Q: What does HSE06 hybrid DFT give for p-type conduction in SrGa2O4 in #14 (remark: The holes are so heavy that they may hop rather than move in bands, which the calculation assumes)?
A: The thermoelectric power (TEP) at 600 K with doping of 1e+18 per cubic centimetre is 811 μV/K, the thermoelectric power (TEP) at 600 K with doping of 1e+19 per cubic centimetre is 613 μV/K, the thermoelectric power (TEP) at 600 K with doping of 1e+20 per cubic centimetre is 415 μV/K and the thermoelectric power (TEP) at 600 K with doping of 1e+21 per cubic centimetre is 221 μV/K.

Q: What does r2SCAN + SOC give for holes in Sr2Ca(AsO4)2 in R-3m?
A: The thermoelectric power (TEP) at 600 K with doping of 1e+18 per cubic centimetre is 815 μV/K, the thermoelectric power (TEP) at 600 K with doping of 1e+19 per cubic centimetre is 617 μV/K, the thermoelectric power (TEP) at 600 K with doping of 1e+20 per cubic centimetre is 419 μV/K and the thermoelectric power (TEP) at 600 K with doping of 1e+21 per cubic centimetre is 227 μV/K.

Task: estimate the r2SCAN + SOC result for p-type conduction in maleevite (BaSi2B2O8) (remark: The holes are so heavy that they may hop rather than move in bands, which the calculation assumes).
Answer: thermoelectric power (TEP) at 600 K with doping of 1e+18 per cubic centimetre 797 μV/K, thermoelectric power (TEP) at 600 K with doping of 1e+19 per cubic centimetre 599 μV/K, thermoelectric power (TEP) at 600 K with doping of 1e+20 per cubic centimetre 400 μV/K and thermoelectric power (TEP) at 600 K with doping of 1e+21 per cubic centimetre 199 μV/K

Q: What does r2SCAN + SOC give for p-type conduction in Rb2LiDyBr6 in #225?
A: The thermoelectric power (TEP) at 600 K with doping of 1e+18 per cubic centimetre is 737 μV/K, the thermoelectric power (TEP) at 600 K with doping of 1e+19 per cubic centimetre is 538 μV/K, the thermoelectric power (TEP) at 600 K with doping of 1e+20 per cubic centimetre is 342 μV/K and the thermoelectric power (TEP) at 600 K with doping of 1e+21 per cubic centimetre is 153 μV/K.

Task: estimate the r2SCAN + SOC result for p-type conduction in BaInAlF6 in #156.
Answer: thermoelectric power (TEP) at 600 K with doping of 1e+18 per cubic centimetre 785 μV/K, thermoelectric power (TEP) at 600 K with doping of 1e+19 per cubic centimetre 587 μV/K, thermoelectric power (TEP) at 600 K with doping of 1e+20 per cubic centimetre 389 μV/K and thermoelectric power (TEP) at 600 K with doping of 1e+21 per cubic centimetre 196 μV/K

Task: estimate the HSE06 + SOC result for p-type conduction in Al4CON2 in #121.
Answer: thermoelectric power (TEP) at 600 K with doping of 1e+18 per cubic centimetre 683 μV/K, thermoelectric power (TEP) at 600 K with doping of 1e+19 per cubic centimetre 485 μV/K, thermoelectric power (TEP) at 600 K with doping of 1e+20 per cubic centimetre 289 μV/K and thermoelectric power (TEP) at 600 K with doping of 1e+21 per cubic centimetre 118 μV/K

Task: estimate the HSE06 + SOC result for p-type conduction in Ga3AlN4 in #215.
Answer: thermoelectric power (TEP) at 600 K with doping of 1e+18 per cubic centimetre 750 μV/K, thermoelectric power (TEP) at 600 K with doping of 1e+19 per cubic centimetre 552 μV/K, thermoelectric power (TEP) at 600 K with doping of 1e+20 per cubic centimetre 354 μV/K and thermoelectric power (TEP) at 600 K with doping of 1e+21 per cubic centimetre 166 μV/K

Task: estimate the r2SCAN + SOC result for negative charge carriers (e⁻) in β-Li2TiO3 in #15.
Answer: thermoelectric power (TEP) at 600 K with doping of 1e+18 per cubic centimetre -770 μV/K, thermoelectric power (TEP) at 600 K with doping of 1e+19 per cubic centimetre -572 μV/K, thermoelectric power (TEP) at 600 K with doping of 1e+20 per cubic centimetre -375 μV/K and thermoelectric power (TEP) at 600 K with doping of 1e+21 per cubic centimetre -188 μV/K